cubic ScNbFe2 (Fm-3m) was studied in r2SCAN, where its average Bader charge of Sc equals 1.43 e, its average Bader charge of Nb equals 0.51 e and its average Bader charge of Fe equals -0.97 e.

The (001) facet of tetragonal AuSn5P4 (I4/mmm) (t_film = 13.8 Å) was studied in r2SCAN+SOC (remark: doubtful: it includes the strain energy of another functional's geometry), where its E_surf equals 0.42 J/m2.

Cl on O's site in T-YTaO4 (I41/a) (in the growth that favours it most) was studied in r2SCAN with HSE06 band edges (remark: further charges may be stable), where its formation energy in the +1 charge state with the Fermi level at the valence band maximum equals -1.76 eV and its formation energy in the 0 charge state with the Fermi level at the valence band maximum equals 2.64 eV.

orthorhombic Nd3NbO7 (Cmcm) was studied in r2SCAN (remark: 4f levels left out), where its ΔE_hull equals 10 meV/atom and its mass density equals 6.72 g/cc.

Ag2BeGeO4 (I-4) was studied in r2SCAN+SOC (remark: The undoped crystal's own electrons and holes change the coefficient by 10 μV/K or more up to 10¹⁹ per cm³ at 900 K, and the second set's often at heavier doping and lower temperature too. Those values, of which some even have their sign reversed, hang on the gap, and on giving electrons and holes the same relaxation time. r2SCAN usually makes a gap too narrow. HSE06 gives these bands a gap of 2.16 eV), where its undoped Seebeck coefficient α at 600 K (scattering rate ∝ DOS) equals -768 uV/K and its undoped Seebeck coefficient α at 900 K (scattering rate ∝ DOS) equals -491 uV/K.

monoclinic Pd8Ge2S (C2/m) was studied in r2SCAN, where its volume equals 15.0 Å^3/atom.

Within PET-MAD-S 1.6 (machine-learned potential), monoclinic NbP4 (C2/c) (remark: without LO-TO splitting) is found to have a highest phonon wavenumber at q = 0 (without LO–TO splitting) of 482 cm⁻¹.

Ta4Co2C (Fd-3m) was studied in r2SCAN, where its magnitude of the Co spin magnetic moment with spin-orbit coupling equals 1.38 μ_B and its net spin moment μ_S from a spin-orbit calculation equals 3.24 μB per formula unit.